r2SCAN+U predicts that CaNi2TeO6 (R3) (at 300 K) has a frequency below which heat is carried (50%) of 66 cm-1 and a frequency below which heat is carried (90%) of 143 cm-1. r²SCAN predicts that CuMoO4 (P-1) (at 300 K) has a frequency below which heat is carried (50%) of 63 cm-1 and a frequency below which heat is carried (90%) of 223 cm-1. r²SCAN predicts that Aurivillius-phase Bi2W2O9 (Pbcn) (at 600 K) has a frequency below which heat is carried (50%) of 98 cm-1 and a frequency below which heat is carried (90%) of 732 cm-1. r²SCAN gives Li2SiO3 (Cmc21) (at 300 K) a frequency below which heat is carried (50%) of 91 cm-1 and a frequency below which heat is carried (90%) of 260 cm-1. r²SCAN gives BaCuMgF7 (P21/c) (at 600 K) a frequency below which heat is carried (50%) of 45 cm-1 and a frequency below which heat is carried (90%) of 161 cm-1. r²SCAN predicts that ScOF (P21/c) (at 300 K) has a frequency below which heat is carried (50%) of 103 cm-1 and a frequency below which heat is carried (90%) of 317 cm-1.